r2SCAN+rVV10 gives ordered Ga$_{0.2}$Al$_{0.8}$Sb (Imm2) (calculated at 300 K) a κ$_{ph}$ of 37 W m-1 K-1, a k$_{L}$ (no isotope scattering) of 38 W m-1 K-1, a lattice thermal conductivity of a polycrystal with 100 nm grains of 9.4 W m-1 K-1, a phononic thermal diffusivity of 28 mm²/s, a volumetric heat capacity at constant volume of 1.31 MJ/(m³ K) and a C$_{v}$-weighted anharmonic phonon linewidth as % of frequency of 0.33. r2SCAN+U predicts that TaVO4 (P21/c) (at 300 K) has a κ$_{ph}$ of 12 W m-1 K-1, a k$_{L}$ (no isotope scattering) of 12 W m-1 K-1, a lattice thermal conductivity of a polycrystal with 100 nm grains of 8.6 W m-1 K-1, a phononic thermal diffusivity of 4.2 mm²/s, a volumetric heat capacity at constant volume of 2.80 MJ/(m³ K) and a C$_{v}$-weighted anharmonic phonon linewidth as % of frequency of 2.0. r2SCAN+rVV10 gives Y$_{4}$SnTe$_{4}$ (C2/m) (calculated at 300 K) (remark: metallic, and in good metals electrons carry most of the heat; the lattice part leaves out scattering by electrons, so may be too high) a κ$_{ph}$ of 4.6 W m-1 K-1, a k$_{L}$ (no isotope scattering) of 4.7 W m-1 K-1, a lattice thermal conductivity of a polycrystal with 100 nm grains of 2.9 W m-1 K-1, a phononic thermal diffusivity of 3.7 mm²/s, a volumetric heat capacity at constant volume of 1.24 MJ/(m³ K) and a C$_{v}$-weighted anharmonic phonon linewidth as % of frequency of 0.74. r2SCAN+rVV10 predicts that monoclinic TaS$_{3}$ (calculated at 300 K) (remark: metallic, and in good metals electrons carry most of the heat; the lattice part leaves out scattering by electrons, so may be too high) has a κ$_{ph}$ of 7.2 W m-1 K-1, a k$_{L}$ (no isotope scattering) of 7.3 W m-1 K-1, a lattice thermal conductivity of a polycrystal with 100 nm grains of 4.5 W m-1 K-1, a phononic thermal diffusivity of 3.7 mm²/s, a volumetric heat capacity at constant volume of 1.93 MJ/(m³ K) and a C$_{v}$-weighted anharmonic phonon linewidth as % of frequency of 0.92. r2SCAN+U gives CuCr$_{2}$O$_{4}$ (I4$_{1}$/amd) (calculated at 300 K) an a-axis phonon thermal conductivity κ$_{ph}$ of 6.8 W m-1 K-1, a b-direction phonon thermal conductivity k$_{ph}$ of 6.8 W m-1 K-1 and a κ$_{L}$,c of 5.9 W m-1 K-1. r2SCAN predicts that CuMgRhO$_{4}$ (Imma) (calculated at 600 K) has an a-axis phonon thermal conductivity κ$_{ph}$ of 8.8 W m-1 K-1, a b-direction phonon thermal conductivity k$_{ph}$ of 11 W m-1 K-1 and a κ$_{L}$,c of 8.2 W m-1 K-1. r2SCAN+U gives Ca$_{2}$V$_{3}$O$_{8}$ (P6$_{3}$) (calculated at 300 K) a κ$_{ph}$ of 3.0 W m-1 K-1, a k$_{L}$ (no isotope scattering) of 3.0 W m-1 K-1, a lattice thermal conductivity of a polycrystal with 100 nm grains of 2.6 W m-1 K-1, a phononic thermal diffusivity of 1.2 mm²/s, a volumetric heat capacity at constant volume of 2.54 MJ/(m³ K) and a C$_{v}$-weighted anharmonic phonon linewidth as % of frequency of 5.0. r2SCAN gives Ce$_{3}$MnGaS$_{7}$ (P6$_{3}$) (calculated at 600 K) an a-axis phonon thermal conductivity κ$_{ph}$ of 0.89 W m-1 K-1, a b-direction phonon thermal conductivity k$_{ph}$ of 0.89 W m-1 K-1 and a κ$_{L}$,c of 1.2 W m-1 K-1. r2SCAN+rVV10 predicts that rock-salt BaSe (Fm-3m) (calculated at 600 K) has a κ$_{ph}$ of 4.1 W m-1 K-1, a k$_{L}$ (no isotope scattering) of 4.2 W m-1 K-1, a lattice thermal conductivity of a polycrystal with 100 nm grains of 3.1 W m-1 K-1, a phononic thermal diffusivity of 3.6 mm²/s, a volumetric heat capacity at constant volume of 1.14 MJ/(m³ K) and a C$_{v}$-weighted anharmonic phonon linewidth as % of frequency of 2.7. r2SCAN gives ErNbO4 (C2/c) (at 600 K) a κ$_{ph}$ of 2.8 W m-1 K-1, a k$_{L}$ (no isotope scattering) of 2.8 W m-1 K-1, a lattice thermal conductivity of a polycrystal with 100 nm grains of 2.4 W m-1 K-1, a phononic thermal diffusivity of 0.89 mm²/s, a volumetric heat capacity at constant volume of 3.18 MJ/(m³ K) and a C$_{v}$-weighted anharmonic phonon linewidth as % of frequency of 5.2. r2SCAN+rVV10 gives Sr$_{3}$Ca$_{3}$As$_{4}$P$_{2}$ (P-62m) (calculated at 600 K) a κ$_{ph}$ of 1.7 W m-1 K-1, a k$_{L}$ (no isotope scattering) of 1.8 W m-1 K-1, a lattice thermal conductivity of a polycrystal with 100 nm grains of 1.3 W m-1 K-1, a phononic thermal diffusivity of 1.2 mm²/s, a volumetric heat capacity at constant volume of 1.48 MJ/(m³ K) and a C$_{v}$-weighted anharmonic phonon linewidth as % of frequency of 5.1. r2SCAN gives BaGa$_{2}$B$_{2}$O$_{7}$ (Cmcm) (calculated at 600 K) a κ$_{ph}$ of 2.1 W m-1 K-1, a k$_{L}$ (no isotope scattering) of 2.1 W m-1 K-1, a lattice thermal conductivity of a polycrystal with 100 nm grains of 1.8 W m-1 K-1, a phononic thermal diffusivity of 0.73 mm²/s, a volumetric heat capacity at constant volume of 2.87 MJ/(m³ K) and a C$_{v}$-weighted anharmonic phonon linewidth as % of frequency of 5.9. r2SCAN gives LiErP$_{4}$O$_{12}$ (C2/c) (calculated at 600 K) an a-axis phonon thermal conductivity κ$_{ph}$ of 1.8 W m-1 K-1, a b-direction phonon thermal conductivity k$_{ph}$ of 1.6 W m-1 K-1 and a κ$_{L}$,c of 1.4 W m-1 K-1. r2SCAN predicts that BaAl$_{4}$As$_{2}$O$_{12}$ (I4/m) (calculated at 300 K) has a κ$_{ph}$ of 12 W m-1 K-1, a k$_{L}$ (no isotope scattering) of 12 W m-1 K-1, a lattice thermal conductivity of a polycrystal with 100 nm grains of 7.5 W m-1 K-1, a phononic thermal diffusivity of 4.7 mm²/s, a volumetric heat capacity at constant volume of 2.65 MJ/(m³ K) and a C$_{v}$-weighted anharmonic phonon linewidth as % of frequency of 0.77. r2SCAN gives BiSnSbO$_{6}$ (P-31c) (calculated at 300 K) an a-axis phonon thermal conductivity κ$_{ph}$ of 6.2 W m-1 K-1, a b-direction phonon thermal conductivity k$_{ph}$ of 6.2 W m-1 K-1 and a κ$_{L}$,c of 5.0 W m-1 K-1. r2SCAN+U predicts that BaCrP2O7 (P-1) (at 600 K) has a κ$_{ph}$ of 1.3 W m-1 K-1, a k$_{L}$ (no isotope scattering) of 1.3 W m-1 K-1, a lattice thermal conductivity of a polycrystal with 100 nm grains of 1.2 W m-1 K-1, a phononic thermal diffusivity of 0.46 mm²/s, a volumetric heat capacity at constant volume of 2.72 MJ/(m³ K) and a C$_{v}$-weighted anharmonic phonon linewidth as % of frequency of 5.6. r2SCAN gives Mg$_{7}$Si$_{8}$O$_{22}$(O$_{2}$) (C2/m) (calculated at 600 K) a κ$_{ph}$ of 2.7 W m-1 K-1, a k$_{L}$ (no isotope scattering) of 2.7 W m-1 K-1, a lattice thermal conductivity of a polycrystal with 100 nm grains of 2.6 W m-1 K-1, a phononic thermal diffusivity of 0.88 mm²/s, a volumetric heat capacity at constant volume of 3.10 MJ/(m³ K) and a C$_{v}$-weighted anharmonic phonon linewidth as % of frequency of 4.3. r2SCAN gives MoGe2 (Pnma) (at 300 K) (remark: metallic, and in good metals electrons carry most of the heat; the lattice part leaves out scattering by electrons, so may be too high) an a-axis phonon thermal conductivity κ$_{ph}$ of 16 W m-1 K-1, a b-direction phonon thermal conductivity k$_{ph}$ of 18 W m-1 K-1 and a κ$_{L}$,c of 14 W m-1 K-1. r2SCAN+U predicts that MgFeSn$_{2}$O$_{6}$ (P1) (calculated at 300 K) has an a-axis phonon thermal conductivity κ$_{ph}$ of 9.8 W m-1 K-1, a b-direction phonon thermal conductivity k$_{ph}$ of 9.6 W m-1 K-1 and a κ$_{L}$,c of 8.5 W m-1 K-1. r2SCAN gives stannite-type CuZn$_{2}$GaS$_{4}$ (calculated at 600 K) an a-axis phonon thermal conductivity κ$_{ph}$ of 6.8 W m-1 K-1, a b-direction phonon thermal conductivity k$_{ph}$ of 6.8 W m-1 K-1 and a κ$_{L}$,c of 7.2 W m-1 K-1. r2SCAN+U gives CsNi$_{2}$F$_{6}$ (Fd-3m) (calculated at 300 K) (remark: metallic, and in good metals electrons carry most of the heat; the lattice part leaves out scattering by electrons, so may be too high) a κ$_{ph}$ of 2.0 W m-1 K-1, a k$_{L}$ (no isotope scattering) of 2.0 W m-1 K-1, a lattice thermal conductivity of a polycrystal with 100 nm grains of 1.9 W m-1 K-1, a phononic thermal diffusivity of 0.82 mm²/s, a volumetric heat capacity at constant volume of 2.47 MJ/(m³ K) and a C$_{v}$-weighted anharmonic phonon linewidth as % of frequency of 4.1. r2SCAN+U gives SrCoGe$_{2}$O$_{6}$ (C2/c) (calculated at 600 K) an a-axis phonon thermal conductivity κ$_{ph}$ of 2.7 W m-1 K-1, a b-direction phonon thermal conductivity k$_{ph}$ of 2.4 W m-1 K-1 and a κ$_{L}$,c of 2.9 W m-1 K-1. r2SCAN gives Pr$_{2}$Ta$_{2}$O$_{7}$Cl$_{2}$ (C2/m) (calculated at 300 K) an a-axis phonon thermal conductivity κ$_{ph}$ of 4.5 W m-1 K-1, a b-direction phonon thermal conductivity k$_{ph}$ of 11 W m-1 K-1 and a κ$_{L}$,c of 4.3 W m-1 K-1. r2SCAN+U predicts that VSb(PO4)2 (P21/m) (at 300 K) has a κ$_{ph}$ of 3.4 W m-1 K-1, a k$_{L}$ (no isotope scattering) of 3.4 W m-1 K-1, a lattice thermal conductivity of a polycrystal with 100 nm grains of 2.6 W m-1 K-1, a phononic thermal diffusivity of 1.6 mm²/s, a volumetric heat capacity at constant volume of 2.12 MJ/(m³ K) and a C$_{v}$-weighted anharmonic phonon linewidth as % of frequency of 2.0. r2SCAN gives SrAl2S4 (Fddd) (at 300 K) an a-axis phonon thermal conductivity κ$_{ph}$ of 4.1 W m-1 K-1, a b-direction phonon thermal conductivity k$_{ph}$ of 3.3 W m-1 K-1 and a κ$_{L}$,c of 1.9 W m-1 K-1. r2SCAN predicts that Mg3Hf2ZrN6 (C2/m) (at 600 K) has a κ$_{ph}$ of 5.7 W m-1 K-1, a k$_{L}$ (no isotope scattering) of 5.8 W m-1 K-1, a lattice thermal conductivity of a polycrystal with 100 nm grains of 4.0 W m-1 K-1, a phononic thermal diffusivity of 1.7 mm²/s, a volumetric heat capacity at constant volume of 3.40 MJ/(m³ K) and a C$_{v}$-weighted anharmonic phonon linewidth as % of frequency of 4.7. r2SCAN gives GdAlO$_{3}$ (R-3c) (calculated at 300 K) a κ$_{ph}$ of 6.4 W m-1 K-1, a k$_{L}$ (no isotope scattering) of 6.4 W m-1 K-1, a lattice thermal conductivity of a polycrystal with 100 nm grains of 4.9 W m-1 K-1, a phononic thermal diffusivity of 2.2 mm²/s, a volumetric heat capacity at constant volume of 2.96 MJ/(m³ K) and a C$_{v}$-weighted anharmonic phonon linewidth as % of frequency of 3.0. r2SCAN+rVV10 gives CaMg$_{5}$Bi$_{4}$ (P-3m1) (calculated at 300 K) a κ$_{ph}$ of 1.4 W m-1 K-1, a k$_{L}$ (no isotope scattering) of 1.5 W m-1 K-1, a lattice thermal conductivity of a polycrystal with 100 nm grains of 1.1 W m-1 K-1, a phononic thermal diffusivity of 1.0 mm²/s, a volumetric heat capacity at constant volume of 1.38 MJ/(m³ K) and a C$_{v}$-weighted anharmonic phonon linewidth as % of frequency of 5.0. r2SCAN+U predicts that Ga$_{2}$V$_{2}$O$_{7}$ (C2/c) (calculated at 300 K) has a κ$_{ph}$ of 3.2 W m-1 K-1, a k$_{L}$ (no isotope scattering) of 3.2 W m-1 K-1, a lattice thermal conductivity of a polycrystal with 100 nm grains of 2.6 W m-1 K-1, a phononic thermal diffusivity of 1.3 mm²/s, a volumetric heat capacity at constant volume of 2.57 MJ/(m³ K) and a C$_{v}$-weighted anharmonic phonon linewidth as % of frequency of 3.8. r2SCAN predicts that α-ZrSi (calculated at 600 K) (remark: metallic, and in good metals electrons carry most of the heat; by r2SCAN, their part is 37 W/(m K) at 300 K; the lattice part leaves out scattering by electrons, so may be too high) has an a-axis phonon thermal conductivity κ$_{ph}$ of 13 W m-1 K-1, a b-direction phonon thermal conductivity k$_{ph}$ of 16 W m-1 K-1 and a κ$_{L}$,c of 13 W m-1 K-1. r2SCAN gives SrPtRuO$_{6}$ (P312) (calculated at 300 K) (remark: metallic, and in good metals electrons carry most of the heat; the lattice part leaves out scattering by electrons, so may be too high) an a-axis phonon thermal conductivity κ$_{ph}$ of 6.9 W m-1 K-1, a b-direction phonon thermal conductivity k$_{ph}$ of 6.9 W m-1 K-1 and a κ$_{L}$,c of 3.0 W m-1 K-1. Measurements on Lu2O3 (Ia-3) find a thermal conductivity of 12.2 W/(m K) (undoped). r2SCAN gives monoclinic Lu2O3 (C2/m) (at 300 K) a κ$_{ph}$ of 5.0 W m-1 K-1, a k$_{L}$ (no isotope scattering) of 5.0 W m-1 K-1, a lattice thermal conductivity of a polycrystal with 100 nm grains of 3.4 W m-1 K-1, a phononic thermal diffusivity of 1.9 mm²/s, a volumetric heat capacity at constant volume of 2.62 MJ/(m³ K) and a C$_{v}$-weighted anharmonic phonon linewidth as % of frequency of 3.1.